Task: estimate the PET-OMat-S (machine-learned potential) result for SnSi₂Ge₃ (P3m1).
Answer: unit cell volume 293.1 Å³ and number of formula units Z 2

Task: estimate the r2SCAN+D3(BJ)-ATM+SOC result for RaAl₂Br₆ (R3).
Answer: conventional cell volume (hexagonal axes) 1005 Å³ and number of atoms in the cell 27

Q: What does r2SCAN+rVV10 give for GeSi2O6 (Pnma)?
A: The cell volume is 304.6 Å³ and the number of atoms in the cell is 36.

Task: estimate the vdW-DF-cx result for KBiPb (Imma).
Answer: volume of the conventional unit cell 427.8 Å³, number of atoms in the cell 12 and volume per atom 35.65 Å³

Q: What does HSE06 give for elpasolite Cs₂NaLuCl₆?
A: The unit-cell volume is 1248 Å³ and the number of formula units Z is 4.

Q: What does PET-OMat-S (machine-learned potential) give for Ta2Nb2CrN5 (P-6m2)?
A: The unit cell volume is 105.8 Å³ and the number of atoms in the cell is 10.

Q: What does PBEsol give for Li₂LuYFe₂H₁₂ (I-42d)?
A: The unit cell volume is 549.4 Å³ and the number of formula units Z is 4.

Task: estimate the r2SCAN+D4 result for scandium thiophosphate (ScPS₄) (P-1).
Answer: unit-cell volume 265.3 Å³ and number of formula units Z 2